Calculated properties

InSi₂₃ in Pm3̄n, calculated at 600 K by r2SCAN → size of cubic forces relative to harmonic forces in per cent for classical thermal motion 23, 100 × τ_4ph⁻¹/τ_total⁻¹ for heat-carrying modes 14, tunnelling contribution as a percentage of thermal conductivity 8
L12 ScAl3 in Pm-3m, at 600 K by r2SCAN → size of cubic forces relative to harmonic forces in per cent for classical thermal motion 19, 100 × τ_4ph⁻¹/τ_total⁻¹ for heat-carrying modes 32, tunnelling contribution as a percentage of thermal conductivity 2
MgGaMoO4 in Imma, at 300 K by r2SCAN+U → size of cubic forces relative to harmonic forces in per cent for classical thermal motion 16, 100 × τ_4ph⁻¹/τ_total⁻¹ for heat-carrying modes 3, tunnelling contribution as a percentage of thermal conductivity 1
K₂YbMgBi₂ in P4̄m2, calculated at 600 K by r2SCAN+rVV10 → size of cubic forces relative to harmonic forces in per cent for classical thermal motion 30, 100 × τ_4ph⁻¹/τ_total⁻¹ for heat-carrying modes 14, tunnelling contribution as a percentage of thermal conductivity 8